1. NaGa2Al2 [I4/mmm]: PBEsol ρ<sub>el</sub>-ph (T = 300 K, lowest-resistivity direction) 7.43 uOhm cm, ρ<sub>max</sub>/ρ<sub>min</sub> over crystal directions 3.84, ρ<sub>ph</sub>(77 K) from Ziman's resistivity formula 1.42 uOhm cm, temperature coefficient of resistivity (TCR) due to electron-phonon scattering at room temperature 0.37 % per K, electron mean free time in the Drude model at room temperature 17.8 fs, DFT-PBEsol intraband plasma frequency 5.27 eV
2. BiCdNi<sub>3</sub>S<sub>2</sub> [R-3m]: PBEsol ρ<sub>el</sub>-ph (T = 300 K, lowest-resistivity direction) 17.66 uOhm cm, ρ<sub>max</sub>/ρ<sub>min</sub> over crystal directions 8.49, ρ<sub>ph</sub>(77 K) from Ziman's resistivity formula 4.32 uOhm cm, temperature coefficient of resistivity (TCR) due to electron-phonon scattering at room temperature 0.36 % per K, electron mean free time in the Drude model at room temperature 16.1 fs, DFT-PBEsol intraband plasma frequency 3.48 eV
3. BiZr<sub>3</sub> [Pm-3n]: PBEsol ρ<sub>el</sub>-ph (T = 300 K, lowest-resistivity direction) 109.25 uOhm cm, ρ<sub>max</sub>/ρ<sub>min</sub> over crystal directions 1.00, ρ<sub>ph</sub>(77 K) from Ziman's resistivity formula 22.14 uOhm cm, temperature coefficient of resistivity (TCR) due to electron-phonon scattering at room temperature 0.35 % per K, electron mean free time in the Drude model at room temperature 2.7 fs, DFT-PBEsol intraband plasma frequency 4.04 eV
4. Nb2GaSb3 [P-4m2]: PBEsol ρ<sub>el</sub>-ph (T = 300 K, lowest-resistivity direction) 43.07 uOhm cm, ρ<sub>max</sub>/ρ<sub>min</sub> over crystal directions 1.50, ρ<sub>ph</sub>(77 K) from Ziman's resistivity formula 7.07 uOhm cm, temperature coefficient of resistivity (TCR) due to electron-phonon scattering at room temperature 0.366 % per K, electron mean free time in the Drude model at room temperature 28.2 fs, DFT-PBEsol intraband plasma frequency 1.89 eV
5. Zr2AsPo2 [R-3m]: r2SCAN ρ<sub>el</sub>-ph (T = 300 K, lowest-resistivity direction) 39.45 uOhm cm, ρ<sub>max</sub>/ρ<sub>min</sub> over crystal directions 6.15, Ziman resistivity ρ<sub>e</sub>-ph at T = 77 K (r²SCAN) 9.37 uOhm cm, phonon-limited (1/ρ)(dρ/dT) at room temperature from r2SCAN 0.36 % per K, Drude relaxation time at room temperature (r2SCAN) 7.8 fs, plasma energy ħω_p (r2SCAN) 3.38 eV
6. TcTi<sub>2</sub>B<sub>2</sub> [P4/mbm]: r2SCAN ρ<sub>el</sub>-ph (T = 300 K, lowest-resistivity direction) 5.75 uOhm cm, ρ<sub>max</sub>/ρ<sub>min</sub> over crystal directions 3.63, Ziman resistivity ρ<sub>e</sub>-ph at T = 77 K (r²SCAN) 0.51 uOhm cm, phonon-limited (1/ρ)(dρ/dT) at room temperature from r2SCAN 0.466 % per K, Drude relaxation time at room temperature (r2SCAN) 28.3 fs, plasma energy ħω_p (r2SCAN) 3.94 eV
7. ScTiGe [P4/nmm]: PBEsol ρ<sub>el</sub>-ph (T = 300 K, lowest-resistivity direction) 34.45 uOhm cm, ρ<sub>max</sub>/ρ<sub>min</sub> over crystal directions 3.96, ρ<sub>ph</sub>(77 K) from Ziman's resistivity formula 5.35 uOhm cm, temperature coefficient of resistivity (TCR) due to electron-phonon scattering at room temperature 0.38 % per K, electron mean free time in the Drude model at room temperature 13.9 fs, DFT-PBEsol intraband plasma frequency 2.77 eV
8. Zn<sub>2</sub>PdNi [I4/mmm]: r2SCAN ρ<sub>el</sub>-ph (T = 300 K, lowest-resistivity direction) 2.64 uOhm cm, ρ<sub>max</sub>/ρ<sub>min</sub> over crystal directions 1.96, Ziman resistivity ρ<sub>e</sub>-ph at T = 77 K (r²SCAN) 0.67 uOhm cm, phonon-limited (1/ρ)(dρ/dT) at room temperature from r2SCAN 0.36 % per K, Drude relaxation time at room temperature (r2SCAN) 26.7 fs, plasma energy ħω_p (r2SCAN) 6.84 eV
9. LaRuRhSi2 [I-4m2]: PBEsol ρ<sub>el</sub>-ph (T = 300 K, lowest-resistivity direction) 10.72 uOhm cm, ρ<sub>max</sub>/ρ<sub>min</sub> over crystal directions 3.06, ρ<sub>ph</sub>(77 K) from Ziman's resistivity formula 2.74 uOhm cm, temperature coefficient of resistivity (TCR) due to electron-phonon scattering at room temperature 0.38 % per K, electron mean free time in the Drude model at room temperature 13.4 fs, DFT-PBEsol intraband plasma frequency 4.33 eV
10. SrPt [P63/mmc]: PBEsol ρ<sub>el</sub>-ph (T = 300 K, lowest-resistivity direction) 12.09 uOhm cm, ρ<sub>max</sub>/ρ<sub>min</sub> over crystal directions 2.79, resistivity of a square wire of width 8 nm at room temperature 22.5 uOhm cm
11. PtLi [P6<sub>3</sub>/mmc]: PBEsol ρ<sub>el</sub>-ph (T = 300 K, lowest-resistivity direction) 3.28 uOhm cm, ρ<sub>max</sub>/ρ<sub>min</sub> over crystal directions 3.49, resistivity of a square wire of width 8 nm at room temperature 7.8 uOhm cm
12. Li3IrPd2 [P-6m2]: PBEsol ρ<sub>el</sub>-ph (T = 300 K, lowest-resistivity direction) 3.59 uOhm cm, ρ<sub>max</sub>/ρ<sub>min</sub> over crystal directions 32.85, ρ<sub>ph</sub>(77 K) from Ziman's resistivity formula 0.91 uOhm cm, temperature coefficient of resistivity (TCR) due to electron-phonon scattering at room temperature 0.36 % per K, electron mean free time in the Drude model at room temperature 22.4 fs, DFT-PBEsol intraband plasma frequency 6.42 eV
13. PtLi<sub>2</sub>P [P3m1]: r2SCAN ρ<sub>el</sub>-ph (T = 300 K, lowest-resistivity direction) 13.56 uOhm cm, ρ<sub>max</sub>/ρ<sub>min</sub> over crystal directions 31.18, Ziman resistivity ρ<sub>e</sub>-ph at T = 77 K (r²SCAN) 3.38 uOhm cm, phonon-limited (1/ρ)(dρ/dT) at room temperature from r2SCAN 0.369 % per K, Drude relaxation time at room temperature (r2SCAN) 7.1 fs, plasma energy ħω_p (r2SCAN) 5.86 eV
14. SnCd<sub>2</sub>Cs<sub>2</sub>Sb [P4mm]: r2SCAN ρ<sub>el</sub>-ph (T = 300 K, lowest-resistivity direction) 38.50 uOhm cm, ρ<sub>max</sub>/ρ<sub>min</sub> over crystal directions 40.15, Ziman resistivity ρ<sub>e</sub>-ph at T = 77 K (r²SCAN) 13.14 uOhm cm, phonon-limited (1/ρ)(dρ/dT) at room temperature from r2SCAN 0.34 % per K, Drude relaxation time at room temperature (r2SCAN) 11.5 fs, plasma energy ħω_p (r2SCAN) 2.73 eV
15. CaF [P4/nmm]: PBEsol ρ<sub>el</sub>-ph (T = 300 K, lowest-resistivity direction) 4.75 uOhm cm, ρ<sub>max</sub>/ρ<sub>min</sub> over crystal directions 61.95, ρ<sub>ph</sub>(77 K) from Ziman's resistivity formula 0.99 uOhm cm, temperature coefficient of resistivity (TCR) due to electron-phonon scattering at room temperature 0.374 % per K, electron mean free time in the Drude model at room temperature 60.1 fs, DFT-PBEsol intraband plasma frequency 3.39 eV
16. B2 ScRh [Pm-3m]: PBEsol ρ<sub>el</sub>-ph (T = 300 K, lowest-resistivity direction) 3.59 uOhm cm, ρ<sub>max</sub>/ρ<sub>min</sub> over crystal directions 1.00, ρ<sub>ph</sub>(77 K) from Ziman's resistivity formula 0.52 uOhm cm, temperature coefficient of resistivity (TCR) due to electron-phonon scattering at room temperature 0.37 % per K, electron mean free time in the Drude model at room temperature 64.7 fs, DFT-PBEsol intraband plasma frequency 4.59 eV
17. PdCa<sub>2</sub> [I4/mmm]: r2SCAN ρ<sub>el</sub>-ph (T = 300 K, lowest-resistivity direction) 7.51 uOhm cm, ρ<sub>max</sub>/ρ<sub>min</sub> over crystal directions 1.36, Ziman resistivity ρ<sub>e</sub>-ph at T = 77 K (r²SCAN) 1.84 uOhm cm, phonon-limited (1/ρ)(dρ/dT) at room temperature from r2SCAN 0.347 % per K, Drude relaxation time at room temperature (r2SCAN) 30.6 fs, plasma energy ħω_p (r2SCAN) 4.19 eV
18. InPtNiSb [P3m1]: r2SCAN ρ<sub>el</sub>-ph (T = 300 K, lowest-resistivity direction) 8.20 uOhm cm
19. NbScB<sub>4</sub> [P6/mmm]: PBEsol ρ<sub>el</sub>-ph (T = 300 K, lowest-resistivity direction) 6.74 uOhm cm, ρ<sub>max</sub>/ρ<sub>min</sub> over crystal directions 1.87, ρ<sub>ph</sub>(77 K) from Ziman's resistivity formula 0.33 uOhm cm, temperature coefficient of resistivity (TCR) due to electron-phonon scattering at room temperature 0.533 % per K, electron mean free time in the Drude model at room temperature 32.9 fs, DFT-PBEsol intraband plasma frequency 4.32 eV
20. LuCu2Ge2 [I4/mmm]: PBEsol ρ<sub>el</sub>-ph (T = 300 K, lowest-resistivity direction) 12.12 uOhm cm, ρ<sub>max</sub>/ρ<sub>min</sub> over crystal directions 1.33, resistivity of a square wire of width 8 nm at room temperature 35.8 uOhm cm
21. Ga<sub>3</sub>Ni<sub>2</sub> [P-3m1]: PBEsol ρ<sub>el</sub>-ph (T = 300 K, lowest-resistivity direction) 6.51 uOhm cm, ρ<sub>max</sub>/ρ<sub>min</sub> over crystal directions 1.47, ρ<sub>ph</sub>(77 K) from Ziman's resistivity formula 1.01 uOhm cm, temperature coefficient of resistivity (TCR) due to electron-phonon scattering at room temperature 0.368 % per K, electron mean free time in the Drude model at room temperature 22.3 fs, DFT-PBEsol intraband plasma frequency 5.49 eV
22. SrNi2Ge [P63/mmc]: r2SCAN ρ<sub>el</sub>-ph (T = 300 K, lowest-resistivity direction) 7.85 uOhm cm, ρ<sub>max</sub>/ρ<sub>min</sub> over crystal directions 15.83, Ziman resistivity ρ<sub>e</sub>-ph at T = 77 K (r²SCAN) 1.96 uOhm cm, phonon-limited (1/ρ)(dρ/dT) at room temperature from r2SCAN 0.356 % per K, Drude relaxation time at room temperature (r2SCAN) 14.8 fs, plasma energy ħω_p (r2SCAN) 5.39 eV
23. Cd<sub>4</sub>Ca<sub>3</sub>Na [P4/mmm]: PBEsol ρ<sub>el</sub>-ph (T = 300 K, lowest-resistivity direction) 21.91 uOhm cm, ρ<sub>max</sub>/ρ<sub>min</sub> over crystal directions 1.04, ρ<sub>ph</sub>(77 K) from Ziman's resistivity formula 5.10 uOhm cm, temperature coefficient of resistivity (TCR) due to electron-phonon scattering at room temperature 0.34 % per K, electron mean free time in the Drude model at room temperature 6.7 fs, DFT-PBEsol intraband plasma frequency 5.72 eV
24. BePd<sub>2</sub> [I4/mmm]: r2SCAN ρ<sub>el</sub>-ph (T = 300 K, lowest-resistivity direction) 2.98 uOhm cm, ρ<sub>max</sub>/ρ<sub>min</sub> over crystal directions 1.64, Ziman resistivity ρ<sub>e</sub>-ph at T = 77 K (r²SCAN) 0.45 uOhm cm, phonon-limited (1/ρ)(dρ/dT) at room temperature from r2SCAN 0.387 % per K, Drude relaxation time at room temperature (r2SCAN) 28.0 fs, plasma energy ħω_p (r2SCAN) 7.15 eV
25. Au<sub>2</sub>Th [P6/mmm]: r2SCAN ρ<sub>el</sub>-ph (T = 300 K, lowest-resistivity direction) 19.85 uOhm cm, ρ<sub>max</sub>/ρ<sub>min</sub> over crystal directions 1.14, Ziman resistivity ρ<sub>e</sub>-ph at T = 77 K (r²SCAN) 4.80 uOhm cm, phonon-limited (1/ρ)(dρ/dT) at room temperature from r2SCAN 0.34 % per K, Drude relaxation time at room temperature (r2SCAN) 10.8 fs, plasma energy ħω_p (r2SCAN) 4.58 eV
26. Ca<sub>2</sub>NaN [P6<sub>3</sub>/mmc]: PBEsol ρ<sub>el</sub>-ph (T = 300 K, lowest-resistivity direction) 6.06 uOhm cm, ρ<sub>max</sub>/ρ<sub>min</sub> over crystal directions 25.51, ρ<sub>ph</sub>(77 K) from Ziman's resistivity formula 1.32 uOhm cm, temperature coefficient of resistivity (TCR) due to electron-phonon scattering at room temperature 0.377 % per K, electron mean free time in the Drude model at room temperature 42.9 fs, DFT-PBEsol intraband plasma frequency 3.58 eV
27. BaAu2H2 [P-6m2]: PBEsol ρ<sub>el</sub>-ph (T = 300 K, lowest-resistivity direction) 26.38 uOhm cm, ρ<sub>max</sub>/ρ<sub>min</sub> over crystal directions 3.06, ρ<sub>ph</sub>(77 K) from Ziman's resistivity formula 7.65 uOhm cm, temperature coefficient of resistivity (TCR) due to electron-phonon scattering at room temperature 0.367 % per K, electron mean free time in the Drude model at room temperature 11.0 fs, DFT-PBEsol intraband plasma frequency 3.62 eV
28. ordered CaMg<sub>0.5</sub>Cd<sub>0.5</sub> [P4/mmm]: PBEsol ρ<sub>el</sub>-ph (T = 300 K, lowest-resistivity direction) 12.46 uOhm cm, ρ<sub>max</sub>/ρ<sub>min</sub> over crystal directions 1.11, ρ<sub>ph</sub>(77 K) from Ziman's resistivity formula 2.49 uOhm cm, temperature coefficient of resistivity (TCR) due to electron-phonon scattering at room temperature 0.35 % per K, electron mean free time in the Drude model at room temperature 13.8 fs, DFT-PBEsol intraband plasma frequency 5.23 eV
29. RhNiLaAs<sub>2</sub> [P4/nmm]: r2SCAN ρ<sub>el</sub>-ph (T = 300 K, lowest-resistivity direction) 39.18 uOhm cm
30. RuNaAs [P4/nmm]: PBEsol ρ<sub>el</sub>-ph (T = 300 K, lowest-resistivity direction) 15.94 uOhm cm, ρ<sub>max</sub>/ρ<sub>min</sub> over crystal directions 26.80, ρ<sub>ph</sub>(77 K) from Ziman's resistivity formula 3.61 uOhm cm, temperature coefficient of resistivity (TCR) due to electron-phonon scattering at room temperature 0.36 % per K, electron mean free time in the Drude model at room temperature 25.9 fs, DFT-PBEsol intraband plasma frequency 2.83 eV